Simulation summary

Within HSE06 hybrid DFT, Ca2FeSbO6 (space group P21/c) is found to have a magnitude of the largest Fe magnetic moment within atomic spheres of 4.07 μ_B.

Within HSE06 hybrid DFT, BaMnRuO6 (space group P312) is found to have a magnitude of the largest Mn magnetic moment within atomic spheres of 2.58 μ_B, a magnitude of the largest Ru magnetic moment within atomic spheres of 1.00 μ_B and a magnitude of the largest O magnetic moment within atomic spheres of 0.14 μ_B.

Within HSE06 hybrid DFT, MgTi₂₃O₄₀ (space group Cm, No. 8) is found to have a magnitude of the largest Ti magnetic moment within atomic spheres of 0.68 μ_B.

cobalt borate phosphate (space group Cm, No. 8) was studied in HSE06 hybrid DFT, where its magnitude of the largest Co magnetic moment within atomic spheres equals 2.62 μ_B.